DFT results

compound; symmetry; system; functional; remark; result
BePO3F; No. 146; -; r2SCAN, of the electrons alone; -; "refr. index 1.328; birefringence magnitude 0.030"
RbSb2(PO4)(SO4)2; No. 2; -; r2SCAN; -; "density 3.86 g/cm3; signed distance to the hull of all other phases (positive above) -8 meV atom⁻¹; atomisation energy per atom 4.49 eV atom⁻¹"
TiN; -; biaxially strained by +1% in the (110) plane, cell otherwise fixed; MEAM (force field); -; "strain energy per atom 4.181 meV atom⁻¹; mean in-plane stress (negative in compression) 6.805 GPa"
AgZnVO4; No. 82; -; r2SCAN; -; "density 4.49 g/cm3; signed distance to the hull of all other phases (positive above) 19 meV atom⁻¹; atomisation energy per atom 4.70 eV atom⁻¹"
SrPd; No. 63; -; r2SCAN, for the best-conducting or the mean polarisation; above a zero of ε1 at 0.52 eV that is too damped to count; lowest plasmon energy (best-conducting or mean polarization) 6.37 eV
NbMo3; No. 123; -; PBEsol; -; "lowest zone-centre optic mode frequency (negative when imaginary) 170.0 cm⁻¹; phonon contribution to the basal-plane electrical resistivity at 300 K 4.381 μΩ·cm; c-axis ρe-ph at 300 K 4.617 μΩ·cm; electron-phonon coupling strength λ 0.276; electron MFP at 300 K 18.26 nm"
Ge2PbC3; -; isolated sheet, in-plane εxx = εyy = +1.2%; PET-MAD-S 1.6 (machine-learned potential); -; "strain energy per atom 4.054 meV atom⁻¹; average in-plane stress σ2D (+ tensile, − compressive) 4.074 N/m"
MnSb4; No. 14; -; HSE06; -; computed band gap 0.0 eV
TiO(SO4); Cc; -; r2SCAN; -; static relative permittivity 12
TiHfCN; No. 123; ε_biax = +2% in the (001) plane; PBE; without LO-TO splitting; ω_max(Γ) 628 cm⁻¹
CaLu2Po4; No. 74; -; r2SCAN+rVV10; -; net magnetic moment μ 0.0 μB/atom
InAlSb2; No. 156; -; PBE0@PBE; -; computed smallest direct gap 1.757 eV